crystal & symmetry & theory & zero-frequency electronic refractive index & high-frequency dielectric constant & real part of the complex refractive index at 589 nm & birefringence in the long-wavelength limit & 589 nm birefringence & optical absorption edge at 1 μm⁻¹ (direct transitions only) [eV] \\
\hline
CsNpO₄ & P4/mmm, no. 123 & r²SCAN shifted to the HSE06 gap + spin-orbit coupling & 2.13 & 4.52 & 2.32 & 0.193 & 0.389 & 2.41 \\
C₃₂H₃₂ClN₄O₄Ru₂ & I4̄, no. 82 & r²SCAN+rVV10 shifted to the HSE06 gap & 1.90 & 3.63 & 2.02 & 0.086 & 0.252 & 2.62 \\